DFT results

| Compound | Symmetry | Functional | Result |
|---|---|---|---|
| Bi$_{2}$TaNb$_{3}$Ge$_{4}$Sb$_{2}$ | I4mm, No. 107 | DFT (PBEsol) | unit cell volume 462.8 Å³; number of atoms in the cell 24; volume per atom 19.28 Å³ |
| ordered Sr$_{0.8}$Ca$_{0.2}$O | I4/m, No. 87 | MACE-MPA-0 (machine-learned potential) | unit cell volume 337.6 Å³; number of atoms in the cell 20 |
| GdCo intermetallic | I4$_{1}$/amd, No. 141 | r2SCAN meta-GGA | unit cell volume 341.0 Å³; number of atoms in the cell 16; volume per atom 21.31 Å³ |
| ZrRhAl$_{5}$ intermetallic | P4/mmm, No. 123 | DFT-LDA | volume of the unit cell 114.0 Å³; number of formula units Z 1 |
| CuAu-ordered AlGaN2 | P-4m2 | WC | unit cell volume (4 atoms) 44.10 Å³ |
| Cs2OsCl2Br4 | I4/mmm | r2SCAN meta-GGA | unit cell volume 609.6 Å³; number of formula units Z 2; volume per atom 33.87 Å³ |
| Mn$_{4}$FePd$_{3}$ intermetallic | Pmmm, No. 47 | SevenNet-l3i5 (machine-learned potential) | cell volume (8 atoms) 115.3 Å³ |
| Rb$_{2}$Pb$_{4}$O$_{7}$ (rubidium lead oxide) | P$\bar{1}$, No. 2 | r2SCAN meta-GGA | volume of the conventional unit cell 498.9 Å³; number of formula units Z 2 |
| Tl$_{2}$Hf(BO$_{3}$)$_{2}$ | R$\bar{3}$m, No. 166 | r2SCAN meta-GGA | cell volume (hexagonal axes, 33 atoms) 474.5 Å³; volume per atom 14.38 Å³ |
| Pd$_{3}$Pt$_{3}$Ag$_{2}$ intermetallic | P2/m, No. 10 | HSE06 hybrid DFT | conventional cell volume 124.0 Å³; number of formula units Z 1 |
| Pd$_{3}$Au$_{3}$Cu$_{3}$InSn$_{2}$ | P$\bar{1}$, No. 2 | HSE06 hybrid DFT | volume of the conventional unit cell 195.9 Å³; number of formula units Z 1 |
| LaV$_{3}$O$_{9}$ (lanthanum vanadium oxide) | P2$_{1}$/m, No. 11 | r2SCAN meta-GGA | volume of the unit cell 345.5 Å³; number of atoms in the cell 26 |
| SnO$_{2}$ (tin oxide) | P3$_{1}$21, No. 152 | DFT (PBEsol) | unit-cell volume 148.0 Å³; number of formula units Z 3 |
| GeV$_{2}$O$_{7}$ | C2/c, No. 15 | r2SCAN+U | unit cell volume 393.6 Å³; number of atoms in the cell 40; volume per atom 9.840 Å³ |
| zinc-blende ZnS | F-43m | DFT (PBE) | unit cell volume (8 atoms) 161.4 Å³ |
| LiMn2P | F-43m | r2SCAN meta-GGA | unit-cell volume 183.7 Å³; number of formula units Z 4; volume per atom 11.48 Å³ |
| Ac2Cu | P-3m1 | r2SCAN meta-GGA | volume of the conventional unit cell 216.2 Å³; number of atoms in the cell 6 |
| Mg$_{2}$Al$_{2}$FeS$_{6}$ (magnesium aluminum iron sulfide) | C2/m, No. 12 | DFT (PBEsol) | unit cell volume (Z = 2) 379.1 Å³ |
| Ni$_{3}$GeS$_{4}$ | Pmm2, No. 25 | DFT (PBEsol) | unit cell volume (Z = 1) 130.6 Å³; volume per atom 16.33 Å³ |
| Al2O3 | C2/c | DFT (PBEsol) | cell volume (Z = 16) 748.8 Å³; volume per atom 9.360 Å³ |
| chalcopyrite CuAlS$_{2}$ | - | r2SCANh | cell volume 294.4 Å³; number of formula units Z 4 |
| Al2CO | P-6m2 | DFT (PBE) | volume of the conventional unit cell 42.75 Å³; number of formula units Z 1 |
| PdSi | Pmmn | r2SCAN meta-GGA | unit-cell volume 56.91 Å³; number of formula units Z 2; volume per atom 14.23 Å³ |
| Mg$_{8}$Sn$_{3}$Ge (magnesium tin germanide) | Pm$\bar{3}$m, No. 221 | PET-OMAD-S (machine-learned potential) | unit cell volume 294.1 Å³; number of formula units Z 1 |
| NiPtSi$_{4}$ (nickel platinum silicide) | P4/mmm, No. 123 | SCAN | unit cell volume (6 atoms) 86.00 Å³; volume per atom 14.33 Å³ |
| Nb3Ir | Pm-3n | r2SCAN meta-GGA | conventional cell volume (8 atoms) 136.4 Å³ |
| Nb$_{6}$AlSb (niobium aluminum antimonide) | Pm$\bar{3}$, No. 200 | r2SCAN meta-GGA | cell volume (Z = 1) 143.6 Å³ |
| Ca3P2 | P63/mmc | PET-OMat-S+D3(BJ) (machine-learned potential) | volume of the unit cell (Z = 2) 296.6 Å³ |
| PbB$_{2}$Se$_{4}$ | I422, No. 97 | r2SCAN meta-GGA | conventional cell volume 312.9 Å³; number of formula units Z 2 |
| CaAlAsO | P63mc | r2SCAN meta-GGA | conventional cell volume (Z = 2) 148.3 Å³ |
| CuMn2InTe4 | I-42m | B3LYP | unit cell volume (16 atoms) 526.7 Å³ |
| Na$_{6}$Mg$_{2}$(CO$_{3}$)$_{4}$(SO$_{4}$) | Fd$\bar{3}$, No. 203 | r2SCAN meta-GGA | unit cell volume 2654 Å³; number of formula units Z 8 |